Computed values

Task: estimate the PBEsol result for MgHgZn2S4 in R3m.
Answer: lowest zone-center optical phonon frequency (negative if imaginary) 30.78 cm^-1

Task: estimate the r²SCAN+D3(BJ) result for MgPb2I6 in C2/m (+3% uniaxial strain along [010]).
Answer: lowest zone-center optical phonon frequency (negative if imaginary) 15.40 cm^-1

Task: estimate the SevenNet-l3i5 (machine-learned potential) result for GaAl3Sb3As in Pmm2 (-1.5% biaxial strain in the (100) plane).
Answer: lowest zone-center optical phonon frequency (negative if imaginary) 56.00 cm^-1

Q: What does PET-OMat-S (machine-learned potential) give for SrTaN2 in R-3m (on the lattice of CaTaN2)?
A: The lowest zone-center optical phonon frequency (negative if imaginary) is 135.6 cm^-1.

Q: What does HSEsol give for Ba2SrWO6 in Fm-3m?
A: The lowest zone-center optical phonon frequency (negative if imaginary) is -146.9 cm^-1.

Task: estimate the PET-OMat-S (machine-learned potential) result for ScRuCo2C in P4/mmm (-2% biaxial strain in the (001) plane).
Answer: lowest zone-center optical phonon frequency (negative if imaginary) 130.4 cm^-1

Task: estimate the PET-OMat-S (machine-learned potential) result for In7Sn2 in P-31m (-0.8% biaxial strain in the (11-20) plane).
Answer: lowest zone-center optical phonon frequency (negative if imaginary) 17.47 cm^-1

Task: estimate the PBEsol result for Pb3SnS4 in R-3m (+2.4% biaxial strain in the (0001) plane).
Answer: lowest zone-center optical phonon frequency (negative if imaginary) -25.59 cm^-1

Q: What does BLYP give for B2 NiMn in Pm-3m (+1.5% uniaxial strain along [001])?
A: The lowest zone-center optical phonon frequency (negative if imaginary) is 206.7 cm^-1.

Task: estimate the PBEsol result for Sc2Si3Ge in R-3m.
Answer: lowest zone-center optical phonon frequency (negative if imaginary) 57.77 cm^-1

Q: What does PBEsol give for CoGe2 in Cmce (+3% biaxial strain in the (100) plane, other dimensions held)?
A: The lowest zone-center optical phonon frequency (negative if imaginary) is 100.6 cm^-1.

Q: What does vdW-DF3-opt1 give for TaPd in P4/nmm (+3% biaxial strain in the (001) plane)?
A: The lowest zone-center optical phonon frequency (negative if imaginary) is 122.5 cm^-1.

Q: What does PBEsol give for BaSrCu3O5 in Amm2?
A: The lowest zone-center optical phonon frequency (negative if imaginary) is 41.12 cm^-1.

Q: What does LDA give for Ba2LuPO6 in Fm-3m?
A: The lowest zone-center optical phonon frequency (negative if imaginary) is 141.7 cm^-1.

Task: estimate the PET-MAD-S 1.6 (machine-learned potential) result for Ac2Lu2Te5S in Cm.
Answer: lowest zone-center optical phonon frequency (negative if imaginary) 40.09 cm^-1

Task: estimate the SevenNet-0 (machine-learned potential) result for TiNH in F-43m (on the lattice of ZrNH).
Answer: lowest zone-center optical phonon frequency (negative if imaginary) -343.3 cm^-1

Task: estimate the PET-OMAD-S (machine-learned potential) result for HfV2Al4 in I4/mmm (on the lattice of HfV2Ga4).
Answer: lowest zone-center optical phonon frequency (negative if imaginary) 127.8 cm^-1

Task: estimate the SOGGA result for In2Ga3P4Sb in R3m.
Answer: lowest zone-center optical phonon frequency (negative if imaginary) 36.71 cm^-1

Q: What does optB88-vdW give for HfSeTe in P3m1 (+3% biaxial strain in the (0001) plane, other dimensions held)?
A: The lowest zone-center optical phonon frequency (negative if imaginary) is 79.73 cm^-1.

Q: What does PET-OMat-S (machine-learned potential) give for CaScGa in P6_3/mmc?
A: The lowest zone-center optical phonon frequency (negative if imaginary) is 73.97 cm^-1.

Task: estimate the PBEsol result for NiAg4Sn in C2/m.
Answer: lowest zone-center optical phonon frequency (negative if imaginary) 57.85 cm^-1

Task: estimate the r²SCAN+D3(BJ) result for ZrTe2 in R-3m (+1% biaxial strain in the (0001) plane, other dimensions held).
Answer: lowest zone-center optical phonon frequency (negative if imaginary) 101.9 cm^-1

Q: What does PBEsol give for SnSiO4 in Cmmm?
A: The lowest zone-center optical phonon frequency (negative if imaginary) is 135.0 cm^-1, the κ_l,avg (300 K) is 29.69 W m-1 K-1 and the direction-averaged lattice contribution to the thermal conductivity at 300 K with every element isotopically pure is 30.91 W m-1 K-1.

Task: estimate the r²SCAN+D3(BJ) result for Na2PtI6 in R-3 (-1.5% uniaxial strain along [11-20]).
Answer: lowest zone-center optical phonon frequency (negative if imaginary) 33.33 cm^-1

Task: estimate the r2SCAN result for Na2ThPbSeS3 in Pm.
Answer: lowest zone-center optical phonon frequency (negative if imaginary) 40.66 cm^-1, mean high-frequency relative permittivity 5.679 and n_∞ (orientational average) 2.383

Q: What does PET-OMat-S (machine-learned potential) give for Sc4PAs3 in Cmmm (-3% uniaxial strain along [010])?
A: The lowest zone-center optical phonon frequency (negative if imaginary) is 112.1 cm^-1.

Task: estimate the PET-MAD-S 1.6+D3(BJ) (machine-learned potential) result for Ag2HgSiSeTe3 in Cm.
Answer: lowest zone-center optical phonon frequency (negative if imaginary) 20.22 cm^-1

Task: estimate the r²SCAN+D3(BJ) result for Cu2PbCl6 in R3.
Answer: lowest zone-center optical phonon frequency (negative if imaginary) 57.07 cm^-1

Q: What does r2SCAN give for Ba2Sr3Pd in Immm (-1.6% biaxial strain in the (001) plane)?
A: The lowest zone-center optical phonon frequency (negative if imaginary) is 30.02 cm^-1.

Q: What does PBEsol give for Ag8Al in I4/mmm (+3% biaxial strain in the (110) plane, other dimensions held)?
A: The lowest zone-center optical phonon frequency (negative if imaginary) is 69.44 cm^-1.

Task: estimate the HSE12 result for Sr4SbAs in P4/mmm.
Answer: lowest zone-center optical phonon frequency (negative if imaginary) 57.86 cm^-1

Q: What does PBEsol give for Cu2HgTe2 in Pmmn?
A: The lowest zone-center optical phonon frequency (negative if imaginary) is 22.59 cm^-1.